First-principles data

Within GGA-PBEsol, BiSn4PbAuAg (space group No. 82) is found to have a unit cell volume (Z = 2) of 420.0 Å³.
Within r²SCAN+rVV10, cesium potassium lead chloride (CsKPb2Cl6) (space group No. 38) is found to have a unit cell volume of 675.8 Å³ and a number of formula units Z of 2.
NbMoSe3S (space group P3m1) was studied in PBE+D3(BJ), where its unit cell volume equals 118.7 Å³ and its number of atoms in the cell equals 6.
ZnHg3Se2Te2 (space group No. 160) was studied in r²SCAN, where its unit cell volume (hexagonal axes, 24 atoms) equals 739.8 Å³.
Within rev-vdW-DF2, ScGe2SbSe5 (space group No. 156) is found to have a unit cell volume of 217.1 Å³, a number of formula units Z of 1 and a volume per atom of 24.12 Å³.
Within r²SCAN+rVV10, lanthanum gallium telluride (LaGaTe2) (space group No. 63) is found to have a unit cell volume (Z = 4) of 525.0 Å³.
PdAs2 (space group Pnnm) was studied in r²SCAN, where its unit cell volume equals 113.0 Å³ and its number of atoms in the cell equals 6.
indium selenide (In2Se) (space group No. 224) was studied in WC, where its unit cell volume equals 289.5 Å³, its number of formula units Z equals 2 and its volume per atom equals 48.25 Å³.